Computed values

Within r2SCAN with HSE06 band edges, LuSi on 6H-SiC(000-1) (remark: this method failed its lab check) is found to have an electron barrier height of 1.84 eV and a hole barrier height of 1.07 eV. Within r2SCAN+rVV10, LaSeF (space group P6_3/mmc, No. 194) is found to have a number of 5d electrons per lanthanum atom in filled states of 1.4, a normalized first moment of the occupied La 5d projected density of states about the VBM of -2.80 eV, a number of 4f electrons per lanthanum atom in filled states of 0.2, a normalized first moment of the occupied La 4f projected density of states about the VBM of -1.79 eV, a number of 4p electrons per selenium atom in filled states of 4.6 and a normalized first moment of the occupied Se 4p projected density of states about the VBM of -1.16 eV. Rh3Li3GeO8 (space group R-3m, No. 166) was studied in DFT (r2SCAN), where its electron effective mass for density of states calculations equals 2.8 mₑ, its Nc at 300 K equals 1.2e+20 cm^-3, its ΔE to next CB equals 0.33 eV, its hole effective mass equals 3.5 mₑ, its DOS effective mass m*_DOS (holes) equals 7.5 mₑ and its effective density of states in the valence band at 300 K equals 5.1e+20 cm^-3. A neutral Te vacancy in Ba2SrAgAsTe2 (space group P63/mmc) (Te-rich) was studied in r2SCAN+rVV10, where its defect formation energy equals 4.41 eV. A (001) slab of Bi2InMg9 (space group P4/mmm, No. 123) (terminated by 2 Mg over MgBi and, on the other side, terminated by MgBi over 2 Mg) was studied in DFT (r2SCAN), where its average surface energy equals 0.58 J/m² and its average isotropic surface stress (positive = tensile) equals 1.9 N/m. Cu2GdCeO2Se2 (space group P4mm, No. 99) was studied in DFT (r2SCAN), where its number of 4f electrons per gadolinium atom in filled states equals 7.1, its normalized first moment of the occupied Gd 4f projected density of states about the VBM equals -5.80 eV, its number of 3d electrons per copper atom in filled states equals 9.8, its normalized first moment of the occupied Cu 3d projected density of states about the VBM equals -3.13 eV, its number of 2p electrons per oxygen atom in filled states equals 4.7 and its normalized first moment of the occupied O 2p projected density of states about the VBM equals -4.97 eV. Within r2SCAN+rVV10, Ga2MgSe2S2 (space group R-3m, No. 166) (T/K = 600) is found to have a κ_lat (a axis) of 8.5 W/(m K), a κph ∥ b of 8.5 W/(m K) and a lattice thermal conductivity κl in the c direction of 1.2 W/(m K). UCs2I2Cl4 (space group I4/mmm, No. 139) was studied in r2SCAN+U, where its calculated direct band gap equals 1.75 eV and its calculated fundamental gap including spin–orbit effects equals 1.61 eV. Within RPBE, a (110) slab of Ga2Pd6Ca3 (space group Im-3m, No. 229) is found to have an O adsorption energy (RPBE) of -2.04 eV, a *OH adsorption energy ΔE from RPBE of -1.84 eV and a RPBE-calculated ΔE_ads(O) − ΔE_ads(OH) of -0.20 eV. Within DFT (r2SCAN), Ag3MgSr2 (space group Fmmm, No. 69) is found to have a DOS at EF of 0.53 per eV per atom. Within r2SCAN+rVV10 with HSE06 band edges, ZnGa2O4(100) [Fd-3m] deposited on ZnRh2O4(100) [Fd-3m] is found to have a valence band offset of ZnGa2O4 with respect to ZnRh2O4 of -1.95 eV and a conduction band offset of ZnGa2O4 with respect to ZnRh2O4 of -0.466 eV. Within DFT (r2SCAN), ordered In0.875Al0.125N (space group Amm2, No. 38) (remark: doubtful: the gap is so narrow that the bands may be inverted) is found to have an orientationally averaged effective hole mass (harmonic average) of 0.111 mₑ. AgZn2Ga (space group R3m) (+3.38% shear strain between [1-100] and [11-20]) was studied in DFT-PBEsol, where its frequency of the lowest Γ-point optical mode (negative values denote imaginary frequencies) equals 53.42 cm⁻¹. Ag5Al2 (space group C2/c) was studied in DFT (r2SCAN), where its EFG tensor eigenvalue Vzz for Al equals -0.36 ×10²¹ V/m², its EFG asymmetry (Al) equals 0.37, its magnitude of the Al quadrupole coupling constant equals 1.29 MHz and its frequency of the uppermost Al NQR line equals 0.378 MHz. Ta2Ni (space group P4/nmm) was studied in DFT-PBEsol, where its near-Fermi-level density of states (DOS, window half-width ≈ 0.2 eV) equals 0.892 states/eV per atom. InZnAgTi (space group P4mm, No. 99) was studied in WC, where its near-Fermi-level density of states (DOS, window half-width ≈ 0.4 eV) equals 0.599 states/eV per atom. Within HSE06 + spin-orbit coupling, the junction between CdTe and Cd0.3125Hg0.6875Te, strained to CdTe (001) is found to have a conduction band offset of Cd0.3125Hg0.6875Te with respect to CdTe of -0.823 eV, a valence band offset of CdTe with respect to Cd0.3125Hg0.6875Te of -0.338 eV, a calculated band gap Eg of CdTe of 1.27 eV and a calculated band gap Eg of Cd0.3125Hg0.6875Te of 0.105 eV. Within r2SCAN+rVV10, In2SeS2 (space group I4_1md, No. 109) (T/K = 300) is found to have a median free path of the heat carriers of 29 nm, a median group velocity of heat-carrying phonons of 1.4 km/s and a median relaxation time τ of the heat carriers of 22 ps. Ga2Ni4GdLa (space group P-6m2, No. 187) was studied in DFT-PBEsol, where its bulk modulus B equals 93 GPa. NH6InP2O6 (space group P6_3mc, No. 186) was studied in r2SCAN+rVV10, where its first-neighbor distance r(N–H) equals 1.02 Å, its first-neighbor distance r(H–P) equals 1.40 Å, its first-neighbor distance r(P–O) equals 1.52 Å and its first-neighbor distance r(In–O) equals 2.11 Å. InMgSc2 (space group Fm-3m, No. 225) was studied in DFT (r2SCAN), where its relative change in magnetic moment per unit volumetric strain, (dM/M)/(dV/V) equals 2.02 and its modulus of hydrostatic compression equals 64.0 GPa. SiP2O7 (space group P2_1/c, No. 14) was studied in DFT (r2SCAN), where its single-crystal elastic constant C11 equals 404 GPa, its single-crystal elastic constant C12 equals 100 GPa, its single-crystal elastic constant C13 equals 135 GPa, its single-crystal elastic constant C22 equals 332 GPa, its single-crystal elastic constant C23 equals 107 GPa and its single-crystal elastic constant C33 equals 299 GPa. WAl2O6 (space group P4_2/mnm, No. 136) was studied in DFT (r2SCAN), where its calculated E_gap equals 2.01 eV. Within DFT (r2SCAN), Tb2O3 (space group Ia-3) (at 600 K) is found to have a lattice heat conductivity of 6.1 W/(m K), a kL (no isotope scattering) of 6.1 W/(m K), a phonon thermal conductivity for a grain size of 100 nm of 3.8 W/(m K), a lattice heat diffusivity of 2.3 mm²/s, a constant-volume heat capacity of 2.58 MJ/(m³ K) and an anharmonic linewidth/frequency (heat-capacity-weighted, %) of 3.1. Within DFT (r2SCAN), HfTl2F6 (space group P-3m1, No. 164) is found to have a bulk modulus B of 30 GPa. Within r2SCAN+rVV10 shifted to the HSE06 gap, Cu2MgSiTe3S (space group Cm) is found to have a calculated absorption threshold measured from the band-gap energy of 0.17 eV, a threshold energy for direct absorption of 10 per micrometer of 2.49 eV, a direct absorption coefficient at 589 nm of 3.0 per μm and a theoretical maximum power conversion efficiency of a 0.5 μm thick solar cell from direct absorption of 23.0 %. Within DFT (r2SCAN), Au5Zr (space group P-62m, No. 189) is found to have a density of states at the Fermi energy including spin-orbit interaction of 0.61 per eV per atom. Ga4Cu4La3 (space group Immm, No. 71) was studied in DFT (r2SCAN), where its real part of the dielectric constant at a wavelength of 633 nm equals -6.0 and its imaginary part of the dielectric constant at a wavelength of 633 nm equals 11. Within DFT (r2SCAN), Ni6Sr3Si2P4 (space group Immm, No. 71) is found to have an electrical resistivity of a square nanowire 8 nm wide at 300 K (r2SCAN, with any SOC correction) of 37.1 uOhm cm, a Drude momentum relaxation time of electrons at 300 K in r2SCAN, with any spin-orbit coupling correction included of 7.6 fs, a Ziman resistivity ρe-ph at T = 77 K (r²SCAN plus SOC correction, if any) of 8.14 uOhm cm, a ħω_p (r²SCAN) of 3.63 eV, a temperature coefficient of the phonon-limited resistivity at 300 K (r2SCAN, with any spin-orbit correction) of 0.367 % per K and a r2SCAN electrical resistivity anisotropy ratio (max/min, including any SOC correction) of 3.01. Within DFT (r2SCAN), Sr3LaIn2 (space group Pmc21) is found to have a single-crystal elastic constant C11 of 48.8 GPa, a single-crystal elastic constant C12 of 16.0 GPa, a single-crystal elastic constant C13 of 20.7 GPa, a single-crystal elastic constant C22 of 52.7 GPa, a single-crystal elastic constant C23 of 14.0 GPa and a single-crystal elastic constant C33 of 31.1 GPa. CoSe (space group P63/mmc) was studied in DFT (r2SCAN), where its out-of-plane (c-axis) ρλ product equals 6.070 10⁻¹⁶ Ω m². CrMn3Ni2 (space group Amm2) was studied in DFT (r2SCAN), where its longest Mn bond length in the first coordination shell equals 2.533 Å.